First-principles data

## HfPdGa (space group P63/mmc)
r²SCAN results
abs(C_Q) for Pd: 161 MHz
highest zero-field quadrupole resonance frequency of the Pd nuclei: 48.3 MHz
electric field gradient V_zz at Ga: 11.1 ×10²¹ V/m²
gallium electric field gradient (EFG) asymmetry parameter: 0.01
abs(C_Q) for Ga: 45.8 MHz
highest zero-field quadrupole resonance frequency of the Ga nuclei: 22.9 MHz